| crystal | space group | system | method | remark | conduction-band effective mass [mₑ] | experimental value |
|---|---|---|---|---|---|---|
| ordered WS1.25Se0.75 | #6 | (001) in-plane biaxial strain of +1%, no out-of-plane cell relaxation | GFN1-xTB (tight binding) | - | 0.56 | - |
| B4 MgO | - | - | GGA-PBEsol | - | 0.34 | - |
| PbCdI4 | #10 | - | DFT-LDA | - | 0.56 | - |
| zincblende GaP | #216 | - | RPBE+D3+SOC | - | 0.31 | electron mass = 0.25 m_e (n-type, cyclotron mass, B along [100], pulsed-field cyclotron resonance) |
| rocksalt BaSe | - | - | GGA-PBEsol | - | 0.39 | - |
| ordered Cs0.25K0.75F | #221 | - | GGA-PBEsol | - | 0.50 | - |
| ZrPdSn | #216 | - | GGA-PBEsol | - | 0.52 | - |
| ordered Si0.5Ge0.5 | #15 | at 0.5 GPa | r²SCAN | doubtful | 0.26 | - |
| rocksalt BaS | #225 | - | RPBE | - | 0.46 | - |
| B2PSb | R3m | - | PBE+D3(BJ) | - | 0.30 | - |
| Li3As | #194 | - | GGA-PBEsol | - | 0.28 | - |
| Na4HCl3 | #221 | - | GGA-PBE | - | 0.63 | - |
| w-BN | - | sheared by +0.75% between the [11-20] and [0001] axes | non-SCC DFTB (tight binding) | - | 0.72 | - |
| NaSbN2 | #166 | - | GGA-PBEsol | - | 0.19 | - |
| antifluorite Li2Se | Fm-3m | at 2 GPa | r2SCAN+SOC | - | 0.36 | - |
| ordered Ge0.25Si0.75 | #156 | -1% [0001] uniaxial strain | SCAN | - | 0.28 | - |